## GaScO₃ [P6₃/mmc]
DFT-r2SCAN results
static k value: 23.0

## ZrHfZn₂N₄ [P2/m]
HISS+SOC results
lowest optical phonon frequency at Γ (imaginary shown as negative): 43.99 cm⁻¹